Task: estimate the r²SCAN+U result for NiPbAtO6 (P312).
Answer: energy above hull 93 meV/atom, states at Fermi level 0.13 per eV per atom, unenhanced Sommerfeld coefficient 2.79 mJ/(mol K²), density 8.29 g/cm³ and formation energy with spin-orbit coupling -0.626 eV/atom

Task: estimate the r²SCAN result for the silver indium antimonide Ag6InSb (Pmm2).
Answer: energy above hull 59 meV/atom, cohesive energy 2.77 eV/atom, states at Fermi level 0.27 per eV per atom, unenhanced Sommerfeld coefficient 5.04 mJ/(mol K²), density 9.71 g/cm³ and formation energy with spin-orbit coupling -0.003 eV/atom

Task: estimate the r²SCAN result for the manganese gallium silicide Mn2Ga2Si (P-3m1).
Answer: energy above hull 112 meV/atom, cohesive energy 3.50 eV/atom, states at Fermi level 0.42 per eV per atom, unenhanced Sommerfeld coefficient 4.90 mJ/(mol K²) and density 6.39 g/cm³

Q: What does r²SCAN give for the palladium aluminum germanide Pd8Al2Ge (C2/m)?
A: The energy above hull is 33 meV/atom, the cohesive energy is 4.58 eV/atom, the states at Fermi level is 0.40 per eV per atom, the unenhanced Sommerfeld coefficient is 10.2 mJ/(mol K²) and the density is 9.93 g/cm³.

Task: estimate the r²SCAN result for TmMgIn (P-62m).
Answer: energy above hull 0.0 meV/atom, states at Fermi level 0.13 per eV per atom, unenhanced Sommerfeld coefficient 0.90 mJ/(mol K²) and density 6.96 g/cm³

Q: What does r²SCAN give for the titanium vanadium nitride Ti5VN6 (C2/m)?
A: The energy above hull is 12 meV/atom, the cohesive energy is 6.57 eV/atom, the states at Fermi level is 0.38 per eV per atom, the unenhanced Sommerfeld coefficient is 10.9 mJ/(mol K²) and the density is 5.50 g/cm³.

Q: What does r²SCAN give for NaBaRu2O8 (C2/m)?
A: The energy above hull is 73 meV/atom, the cohesive energy is 4.64 eV/atom, the states at Fermi level is 0.38 per eV per atom, the unenhanced Sommerfeld coefficient is 10.8 mJ/(mol K²) and the density is 4.15 g/cm³.

Q: What does r²SCAN give for intermetallic SrLa2In6 (P6/mmm)?
A: The energy above hull is 48 meV/atom, the cohesive energy is 3.28 eV/atom, the states at Fermi level is 0.53 per eV per atom, the unenhanced Sommerfeld coefficient is 11.25 mJ/(mol K²) and the density is 6.75 g/cm³.

Q: What does r²SCAN+rVV10 give for the strontium antimonide SrSb (P-62m)?
A: The energy above hull is 0.0 meV/atom, the cohesive energy is 3.53 eV/atom, the states at Fermi level is 0.03 per eV per atom, the unenhanced Sommerfeld coefficient is 0.14 mJ/(mol K²), the density is 4.69 g/cm³ and the formation energy with spin-orbit coupling is -1.163 eV/atom.

Task: estimate the r²SCAN result for LiRhPdSi (F-43m).
Answer: energy above hull 3 meV/atom, cohesive energy 4.72 eV/atom, states at Fermi level 0.31 per eV per atom, unenhanced Sommerfeld coefficient 2.96 mJ/(mol K²) and density 8.28 g/cm³

Q: What does r²SCAN give for Ba2Pd3As (Pmm2)?
A: The energy above hull is 96 meV/atom, the cohesive energy is 3.97 eV/atom, the states at Fermi level is 0.45 per eV per atom, the unenhanced Sommerfeld coefficient is 6.36 mJ/(mol K²) and the density is 7.06 g/cm³.

Task: estimate the r²SCAN result for intermetallic V6WFe5 (Immm).
Answer: energy above hull 63 meV/atom, cohesive energy 4.99 eV/atom, states at Fermi level 0.75 per eV per atom, unenhanced Sommerfeld coefficient 21.2 mJ/(mol K²), density 8.18 g/cm³ and formation energy with spin-orbit coupling -0.040 eV/atom

Q: What does r²SCAN give for Fe2YGeC (Cmcm)?
A: The energy above hull is 33 meV/atom, the cohesive energy is 5.36 eV/atom, the states at Fermi level is 0.26 per eV per atom, the unenhanced Sommerfeld coefficient is 3.10 mJ/(mol K²) and the density is 6.67 g/cm³.

Task: estimate the r²SCAN result for intermetallic Fe2Co (P4/mmm).
Answer: energy above hull 1 meV/atom, cohesive energy 4.85 eV/atom, states at Fermi level 0.38 per eV per atom, unenhanced Sommerfeld coefficient 2.67 mJ/(mol K²) and density 8.22 g/cm³

Task: estimate the r²SCAN result for La11Fe4Ge6 (C2/m).
Answer: energy above hull 85 meV/atom, cohesive energy 4.63 eV/atom, states at Fermi level 0.43 per eV per atom, unenhanced Sommerfeld coefficient 21.4 mJ/(mol K²) and density 6.39 g/cm³

Task: estimate the r²SCAN result for La2AgAl6Si4 (R-3m).
Answer: energy above hull 12 meV/atom, cohesive energy 4.28 eV/atom, states at Fermi level 0.27 per eV per atom, unenhanced Sommerfeld coefficient 8.2 mJ/(mol K²) and density 4.01 g/cm³

Q: What does r²SCAN give for intermetallic K2Pd3Tl (R-3m)?
A: The energy above hull is 0.0 meV/atom, the cohesive energy is 2.87 eV/atom, the states at Fermi level is 0.27 per eV per atom, the unenhanced Sommerfeld coefficient is 3.78 mJ/(mol K²), the density is 7.56 g/cm³ and the formation energy with spin-orbit coupling is -0.195 eV/atom.

Task: estimate the r²SCAN+U result for Fe3MnCa2Sr2O12 (Pm).
Answer: energy above hull 26 meV/atom, states at Fermi level 0.11 per eV per atom, unenhanced Sommerfeld coefficient 5.2 mJ/(mol K²) and density 5.05 g/cm³

Task: estimate the r²SCAN result for the barium platinum silicide BaPt6Si4 (P1).
Answer: energy above hull 100 meV/atom, cohesive energy 5.77 eV/atom, states at Fermi level 0.33 per eV per atom, unenhanced Sommerfeld coefficient 8.6 mJ/(mol K²), density 11.53 g/cm³ and formation energy with spin-orbit coupling -0.756 eV/atom

Q: What does r²SCAN give for intermetallic BaAu2 (P6/mmm)?
A: The energy above hull is 0.0 meV/atom, the cohesive energy is 3.78 eV/atom, the states at Fermi level is 0.29 per eV per atom, the unenhanced Sommerfeld coefficient is 2.04 mJ/(mol K²), the density is 10.36 g/cm³ and the formation energy with spin-orbit coupling is -0.798 eV/atom.

Task: estimate the r²SCAN result for Ba6AuAs (P-31c).
Answer: energy above hull 47 meV/atom, cohesive energy 2.91 eV/atom, states at Fermi level 0.37 per eV per atom, unenhanced Sommerfeld coefficient 6.96 mJ/(mol K²), density 4.18 g/cm³ and formation energy with spin-orbit coupling -0.593 eV/atom

Task: estimate the r²SCAN result for intermetallic Mg14GaSn (Amm2).
Answer: energy above hull 57 meV/atom, cohesive energy 1.90 eV/atom, states at Fermi level 0.38 per eV per atom, unenhanced Sommerfeld coefficient 14.4 mJ/(mol K²), density 2.48 g/cm³ and formation energy with spin-orbit coupling -0.023 eV/atom

Q: What does r²SCAN give for ErCoC (P42/mmc)?
A: The energy above hull is 0.0 meV/atom, the states at Fermi level is 0.27 per eV per atom, the unenhanced Sommerfeld coefficient is 1.89 mJ/(mol K²), the density is 8.94 g/cm³ and the net moment without 4f moments is 0.00 μB per formula unit.

Q: What does r²SCAN give for the titanium nickel germanide TiNi4Ge (C2/m)?
A: The energy above hull is 95 meV/atom, the cohesive energy is 4.87 eV/atom, the states at Fermi level is 0.56 per eV per atom, the unenhanced Sommerfeld coefficient is 7.92 mJ/(mol K²) and the density is 8.44 g/cm³.